Within HSE06, Al5P3S3 in Pmm2 is found to have a calculated minimum vertical gap between the valence and conduction bands of 2.52 eV and a calculated E_g^SOC of 2.51 eV.